Within r²SCAN shifted to the HSE06 gap, LTA-type zeolite SiO₂ is found to have a long-wavelength index of refraction of 1.31, a clamped-ion dielectric permittivity ε(∞) of 1.71, a 589 nm refractive index of 1.31, an Abbe value of 85, a direct absorption edge (α = 1 μm⁻¹) of 9.16 eV and a calculated absorption edge offset above Eg of 1.79 eV. Measurements on SiO2 (amorphous) find a refractive index of 1.46 (glass). Measurements on SiO2 (α-quartz, P3121) find an electronic permittivity of 2.4. Li₂MgI₂Br₂ (space group Cmmm, #65) was studied in r²SCAN+rVV10 shifted to the HSE06 gap, where its long-wavelength index of refraction equals 1.94, its clamped-ion dielectric permittivity ε(∞) equals 3.75, its 589 nm refractive index equals 1.98, its double refraction at long wavelengths equals 0.019, its optical anisotropy Δn (589 nm) equals 0.023 and its Abbe value equals 30. C₂₀H₁₆CoN₆O₁₀ (space group P1̄, #2) was studied in r²SCAN+rVV10 shifted to the HSE06 gap, where its long-wavelength index of refraction equals 1.76, its clamped-ion dielectric permittivity ε(∞) equals 3.10, its 589 nm refractive index equals 1.80, its double refraction at long wavelengths equals 0.405, its optical anisotropy Δn (589 nm) equals 0.446 and its Abbe value equals 29. CH₄O₂N₂ (space group P2₁2₁2₁, #19) was studied in r²SCAN+rVV10 shifted to the HSE06 gap, where its long-wavelength index of refraction equals 1.61, its clamped-ion dielectric permittivity ε(∞) equals 2.59, its 589 nm refractive index equals 1.62, its double refraction at long wavelengths equals 0.068, its optical anisotropy Δn (589 nm) equals 0.072 and its Abbe value equals 61. Rb2HfBr2Cl4 (space group I4/mmm) was studied in r²SCAN+rVV10 shifted to the HSE06 gap, where its long-wavelength index of refraction equals 1.80, its clamped-ion dielectric permittivity ε(∞) equals 3.23, its 589 nm refractive index equals 1.84, its double refraction at long wavelengths equals 0.037, its optical anisotropy Δn (589 nm) equals 0.044 and its Abbe value equals 29. Sb2Te2Se (space group R3m) was studied in r²SCAN+rVV10 shifted to the HSE06 gap, where its long-wavelength index of refraction equals 5.80, its clamped-ion dielectric permittivity ε(∞) equals 33.6, its 589 nm refractive index equals 5.91, its double refraction at long wavelengths equals 0.501, its optical anisotropy Δn (589 nm) equals 1.791 and its direct absorption edge (α = 1 μm⁻¹) equals 0.71 eV. Co₂GeO₃ (space group P1̄, #2) was studied in r²SCAN+U shifted to the HSE06 gap, where its long-wavelength index of refraction equals 2.23, its clamped-ion dielectric permittivity ε(∞) equals 4.95, its 589 nm refractive index equals 2.36, its double refraction at long wavelengths equals 0.212, its optical anisotropy Δn (589 nm) equals 0.291 and its direct absorption edge (α = 1 μm⁻¹) equals 2.89 eV. Within r²SCAN+rVV10 shifted to the HSE06 gap, PuS₂Br₂ (space group C2/m, #12) is found to have a long-wavelength index of refraction of 2.37, a clamped-ion dielectric permittivity ε(∞) of 5.62, a 589 nm refractive index of 2.18, a double refraction at long wavelengths of 0.292, an optical anisotropy Δn (589 nm) of 1.095 and a direct absorption edge (α = 1 μm⁻¹) of 1.57 eV. Within r²SCAN+U shifted to the HSE06 gap, distorted trirutile CrTa₂O₆ is found to have a long-wavelength index of refraction of 2.60, a clamped-ion dielectric permittivity ε(∞) of 6.76, a 589 nm refractive index of 1.48, a double refraction at long wavelengths of 0.223, an optical anisotropy Δn (589 nm) of 1.683 and a direct absorption edge (α = 1 μm⁻¹) of 1.59 eV. Within r²SCAN shifted to the HSE06 gap, CsOsF₆ (space group R3̄, #148) is found to have a long-wavelength index of refraction of 1.58, a clamped-ion dielectric permittivity ε(∞) of 2.49, a 589 nm refractive index of 1.60, a double refraction at long wavelengths of 0.013, an optical anisotropy Δn (589 nm) of 0.013 and an Abbe value of 44. Within r²SCAN shifted to the HSE06 gap + SOC, orthorhombic BiF₃ is found to have a long-wavelength index of refraction of 1.90, a clamped-ion dielectric permittivity ε(∞) of 3.61, a 589 nm refractive index of 1.94, a double refraction at long wavelengths of 0.004, an optical anisotropy Δn (589 nm) of 0.004 and an Abbe value of 32. In experiments on BiF3 (cubic, Fm-3m), the refractive index is 1.74 (at 589 nm). Within r²SCAN shifted to the HSE06 gap, K₄Ag₃O₆ (space group C2/m, #12) is found to have a long-wavelength index of refraction of 2.45, a clamped-ion dielectric permittivity ε(∞) of 6.02, a 589 nm refractive index of 2.12, a double refraction at long wavelengths of 1.324, an optical anisotropy Δn (589 nm) of 0.467 and a direct absorption edge (α = 1 μm⁻¹) of 1.05 eV. Within r²SCAN shifted to the HSE06 gap, K₂Zn(H₂P₂O₇)₂·2H₂O (space group P1̄, #2) is found to have a long-wavelength index of refraction of 1.52, a clamped-ion dielectric permittivity ε(∞) of 2.30, a 589 nm refractive index of 1.53, a double refraction at long wavelengths of 0.046, an optical anisotropy Δn (589 nm) of 0.047 and an Abbe value of 86. Ag₂TeSeS₂ (space group Cc, #9) was studied in r²SCAN shifted to the HSE06 gap, where its long-wavelength index of refraction equals 2.91, its clamped-ion dielectric permittivity ε(∞) equals 8.49, its 589 nm refractive index equals 3.62, its double refraction at long wavelengths equals 0.225, its optical anisotropy Δn (589 nm) equals 0.225 and its direct absorption edge (α = 1 μm⁻¹) equals 2.09 eV. tetragonal KSbF₆ (space group P4₂/mcm, #132) was studied in r²SCAN shifted to the HSE06 gap, where its long-wavelength index of refraction equals 1.39, its clamped-ion dielectric permittivity ε(∞) equals 1.93, its 589 nm refractive index equals 1.39, its double refraction at long wavelengths equals 0.002, its optical anisotropy Δn (589 nm) equals 0.002 and its Abbe value equals 93. Within r²SCAN shifted to the HSE06 gap, LaSc(PO4)2 (space group P-3m1) is found to have a long-wavelength index of refraction of 1.72, a clamped-ion dielectric permittivity ε(∞) of 2.97, a 589 nm refractive index of 1.74, a double refraction at long wavelengths of 0.037, an optical anisotropy Δn (589 nm) of 0.037 and an Abbe value of 53. RbScGeTe3 (space group P21/m) was studied in r²SCAN+rVV10 shifted to the HSE06 gap, where its long-wavelength index of refraction equals 3.05, its clamped-ion dielectric permittivity ε(∞) equals 9.29, its 589 nm refractive index equals 3.38, its double refraction at long wavelengths equals 0.742, its optical anisotropy Δn (589 nm) equals 0.558 and its direct absorption edge (α = 1 μm⁻¹) equals 1.34 eV. Y₃O₃S (space group R3̄, #148) was studied in r²SCAN shifted to the HSE06 gap, where its long-wavelength index of refraction equals 2.43, its clamped-ion dielectric permittivity ε(∞) equals 5.89, its 589 nm refractive index equals 3.08, its double refraction at long wavelengths equals 0.076, its optical anisotropy Δn (589 nm) equals 0.024 and its direct absorption edge (α = 1 μm⁻¹) equals 1.83 eV. NaZnFe₂(PO₄)₃ (space group P2₁2₁2₁, #19) was studied in r²SCAN+U shifted to the HSE06 gap, where its long-wavelength index of refraction equals 1.72, its clamped-ion dielectric permittivity ε(∞) equals 2.97, its 589 nm refractive index equals 1.76, its double refraction at long wavelengths equals 0.020, its optical anisotropy Δn (589 nm) equals 0.023 and its Abbe value equals 25. Rb₂UTe₃ (space group C2/m, #12) was studied in r²SCAN+rVV10 shifted to the HSE06 gap, where its long-wavelength index of refraction equals 2.34, its clamped-ion dielectric permittivity ε(∞) equals 5.45, its 589 nm refractive index equals 2.56, its double refraction at long wavelengths equals 0.152, its optical anisotropy Δn (589 nm) equals 0.198 and its direct absorption edge (α = 1 μm⁻¹) equals 2.01 eV. Within r²SCAN+rVV10 shifted to the HSE06 gap, FrPt₂S₃ (space group R3̄m, #166) is found to have a long-wavelength index of refraction of 2.69, a clamped-ion dielectric permittivity ε(∞) of 7.24, a 589 nm refractive index of 3.10, a double refraction at long wavelengths of 0.520, an optical anisotropy Δn (589 nm) of 0.780 and a direct absorption edge (α = 1 μm⁻¹) of 2.24 eV. NaMg₂IO₆ (space group Pnnm, #58) was studied in r²SCAN shifted to the HSE06 gap, where its long-wavelength index of refraction equals 1.74, its clamped-ion dielectric permittivity ε(∞) equals 3.02, its 589 nm refractive index equals 1.76, its double refraction at long wavelengths equals 0.050, its optical anisotropy Δn (589 nm) equals 0.053 and its Abbe value equals 48. Within r²SCAN shifted to the HSE06 gap, Li2PuMo2O10 (space group P-1) is found to have a long-wavelength index of refraction of 1.91, a clamped-ion dielectric permittivity ε(∞) of 3.64, a 589 nm refractive index of 1.95, a double refraction at long wavelengths of 0.085, an optical anisotropy Δn (589 nm) of 0.087 and an Abbe value of 27. Li₃EuMnN₃ (space group R3̄, #148) was studied in r²SCAN shifted to the HSE06 gap, where its long-wavelength index of refraction equals 3.38, its clamped-ion dielectric permittivity ε(∞) equals 11.5, its 589 nm refractive index equals 1.80, its double refraction at long wavelengths equals 1.089, its optical anisotropy Δn (589 nm) equals 0.977 and its direct absorption edge (α = 1 μm⁻¹) equals 1.16 eV.